DFT results

Formula	Space group	Functional	Cell volume V (8 atoms) [Å³]	Volume per atom [Å³]
orthorhombic Ca2PtZn	No. 38	PET-OMAD-S (machine-learned potential)	188.4	23.55